Calculated properties

compound  symmetry  method  net moment [μB per formula unit]
cubic MnSi  Pm-3m, no. 221  GGA-PBE  0.00